First-principles data

PBE+D4 run on Sr2Hg2CTe (P-6) finished: volume of the unit cell = 480.1 Å³, number of formula units Z = 3
LDA run on Mo3Al5 (Cmmm) finished: cell volume V = 232.9 Å³, number of formula units Z = 2
MACE-MPA-0 (machine-learned potential) run on La3YLu4O12 (#6) finished: cell volume V = 287.5 Å³, number of atoms in the cell = 20
r2SCAN+rVV10 run on Na5WO4N (#36) finished: unit-cell volume = 588.3 Å³, number of atoms in the cell = 44
PBEsol run on 9R perovskite barium metasilicate finished: volume of the conventional unit cell (hexagonal axes) = 525.4 Å³, number of atoms in the cell = 45
HSE06 run on potassium gallium disulfide (#15) finished: cell volume = 1619 Å³, number of atoms in the cell = 64, volume per atom = 25.30 Å³
r2SCAN+U run on NiInF6 (#2) finished: unit-cell volume = 98.80 Å³, number of atoms in the cell = 8
r2SCAN run on Y2Mg4C3Se (#14) finished: cell volume V (80 atoms) = 1509 Å³, volume per atom = 18.86 Å³